Formula & Symmetry & Functional & Result \\
\hline
Cs3Rb2IrO6 & C2/m & r2SCAN meta-GGA & energy above the convex hull 9 meV per atom; energy of cohesion 3.59 eV/atom; density of states at the Fermi level 0.47 per eV per atom; unrenormalised electronic heat capacity coefficient 13.3 mJ/(mol K²); mass per unit volume 5.78 g cm⁻³; SOC-corrected formation energy -1.291 eV/atom \\
ordered NiSb0.5As0.5 & Pbcm, #57 & r2SCAN meta-GGA & energy above the convex hull 23 meV per atom; energy of cohesion 3.93 eV/atom; density of states at the Fermi level 0.46 per eV per atom; unrenormalised electronic heat capacity coefficient 2.18 mJ/(mol K²); mass per unit volume 8.35 g cm⁻³; SOC-corrected formation energy -0.252 eV/atom \\
MgPt3In2 & P2/m & r2SCAN meta-GGA & energy above the convex hull 72 meV per atom; energy of cohesion 4.57 eV/atom; density of states at the Fermi level 0.27 per eV per atom; unrenormalised electronic heat capacity coefficient 3.84 mJ/(mol K²); mass per unit volume 13.66 g cm⁻³; SOC-corrected formation energy -0.608 eV/atom \\
Al1 Ca3 Pt3 & Cmcm, #63 & r2SCAN meta-GGA & energy above the convex hull 23 meV per atom; energy of cohesion 4.87 eV/atom; density of states at the Fermi level 0.39 per eV per atom; unrenormalised electronic heat capacity coefficient 6.44 mJ/(mol K²); mass per unit volume 7.93 g cm⁻³; SOC-corrected formation energy -1.002 eV/atom \\
Ca1 O4 Pt2 & P4_2/mmc, #131 & r2SCAN meta-GGA & energy above the convex hull 119 meV per atom; energy of cohesion 4.87 eV/atom; density of states at the Fermi level 0.64 per eV per atom; unrenormalised electronic heat capacity coefficient 10.64 mJ/(mol K²); mass per unit volume 8.89 g cm⁻³; SOC-corrected formation energy -1.349 eV/atom \\
Ga5 Rh6 Sc1 & Cmmm, #65 & r2SCAN meta-GGA & energy above the convex hull 0.0 meV per atom; energy of cohesion 5.08 eV/atom; density of states at the Fermi level 0.31 per eV per atom; unrenormalised electronic heat capacity coefficient 8.8 mJ/(mol K²); mass per unit volume 10.04 g cm⁻³ \\
Ba3GdRe2O9 & P63/mmc & r2SCAN meta-GGA & energy above the convex hull 10 meV per atom; energy of cohesion 6.08 eV/atom; density of states at the Fermi level 0.34 per eV per atom; unrenormalised electronic heat capacity coefficient 11.9 mJ/(mol K²); mass per unit volume 8.07 g cm⁻³; SOC-corrected formation energy -2.685 eV/atom \\
ZrCuZn3 & P21/m & r2SCAN meta-GGA & energy above the convex hull 68 meV per atom; energy of cohesion 3.01 eV/atom; density of states at the Fermi level 0.40 per eV per atom; unrenormalised electronic heat capacity coefficient 4.75 mJ/(mol K²); mass per unit volume 7.69 g cm⁻³ \\
Co3 Ru1 & P6_3/mmc, #194 & r2SCAN meta-GGA & energy above the convex hull 173 meV per atom; energy of cohesion 4.95 eV/atom; density of states at the Fermi level 1.08 per eV per atom; unrenormalised electronic heat capacity coefficient 10.16 mJ/(mol K²); mass per unit volume 9.92 g cm⁻³ \\
Nb3 O12 Sr4 V1 & Im-3m, #229 & r2SCAN+U & energy above the convex hull 0.0 meV per atom; density of states at the Fermi level 0.14 per eV per atom; unrenormalised electronic heat capacity coefficient 6.4 mJ/(mol K²); mass per unit volume 5.60 g cm⁻³ \\
Ge1 La3 Ru1 & Pm, #6 & r2SCAN meta-GGA & energy above the convex hull 31 meV per atom; energy of cohesion 4.99 eV/atom; density of states at the Fermi level 0.63 per eV per atom; unrenormalised electronic heat capacity coefficient 7.40 mJ/(mol K²); mass per unit volume 6.90 g cm⁻³ \\
ZrSnSe4 & P2/m & r2SCAN+rVV10 & energy above the convex hull 62 meV per atom; energy of cohesion 4.32 eV/atom; density of states at the Fermi level 0.13 per eV per atom; unrenormalised electronic heat capacity coefficient 1.86 mJ/(mol K²); mass per unit volume 5.57 g cm⁻³; SOC-corrected formation energy -0.943 eV/atom \\
Pd1 Rh1 Zn4 & C2/m, #12 & r2SCAN meta-GGA & energy above the convex hull 64 meV per atom; energy of cohesion 2.96 eV/atom; density of states at the Fermi level 0.29 per eV per atom; unrenormalised electronic heat capacity coefficient 4.14 mJ/(mol K²); mass per unit volume 9.49 g cm⁻³ \\
Ga1 Mg5 Rh6 & Immm, #71 & r2SCAN meta-GGA & energy above the convex hull 0.0 meV per atom; energy of cohesion 4.23 eV/atom; density of states at the Fermi level 0.41 per eV per atom; unrenormalised electronic heat capacity coefficient 11.6 mJ/(mol K²); mass per unit volume 7.73 g cm⁻³ \\
ScTi3Pd12 & P4/mmm & r2SCAN meta-GGA & energy above the convex hull 0.0 meV per atom; energy of cohesion 4.93 eV/atom; density of states at the Fermi level 0.11 per eV per atom; unrenormalised electronic heat capacity coefficient 4.0 mJ/(mol K²); mass per unit volume 10.16 g cm⁻³ \\
As2 Au3 Ba3 & Cmcm, #63 & r2SCAN+rVV10 & energy above the convex hull 86 meV per atom; energy of cohesion 3.98 eV/atom; density of states at the Fermi level 0.26 per eV per atom; unrenormalised electronic heat capacity coefficient 4.80 mJ/(mol K²); mass per unit volume 8.14 g cm⁻³; SOC-corrected formation energy -0.949 eV/atom \\